Simulation summary

* Sc₄Au₃LaO₁₂ (space group Im3̄): DFT-r2SCAN VB1–VB2 splitting 0.06 eV
* Cs3TlAu6S5 (space group P31m): r²SCAN+rVV10 VB1–VB2 splitting 0.13 eV
* forsterite (Mg₂SiO₄): DFT-r2SCAN VB1–VB2 splitting 0.19 eV
* Y₂Se₂S (space group Immm): r²SCAN+rVV10 VB1–VB2 splitting 0.16 eV
* C₁₂H₁₄N₂O₄S (space group Pc): r²SCAN+rVV10 VB1–VB2 splitting 0.00 eV
* BaPbGa4O8 (space group Imm2): DFT-r2SCAN VB1–VB2 splitting 0.81 eV
* PmSI (space group R3̄m): r²SCAN+rVV10 VB1–VB2 splitting 0.53 eV
* C₁₈H₁₄AuCl₂PS (space group P1̄): r²SCAN+rVV10 VB1–VB2 splitting 0.00 eV
* CdLi₂SiO₄ (space group Pnma): DFT-r2SCAN VB1–VB2 splitting 0.00 eV
* AuCsBr₂Cl (space group I4/mmm): r²SCAN+rVV10 VB1–VB2 splitting 0.87 eV
* Tl₂KRb₃H₆ (space group P3̄m1): DFT-r2SCAN VB1–VB2 splitting 1.29 eV
* zircon-type ScPO4 (space group I41/amd): DFT-r2SCAN VB1–VB2 splitting 0.15 eV
* C₉H₆OS (space group Pc): r²SCAN+rVV10 VB1–VB2 splitting 0.00 eV
* C4H4N6S2 (space group C2/c): r²SCAN+rVV10 VB1–VB2 splitting 0.00 eV
* HfInCuTe₂S (space group Cmcm): DFT-r2SCAN VB1–VB2 splitting 0.05 eV
* Sr₂GeSe₄ (space group P2₁): r²SCAN+rVV10 VB1–VB2 splitting 0.11 eV
* HoLa₂Rb₃Te₆ (space group C2/m): r²SCAN+rVV10 VB1–VB2 splitting 0.00 eV
* Cs2ZnRu(CN)6 (space group Fm-3m): DFT-r2SCAN VB1–VB2 splitting 0.00 eV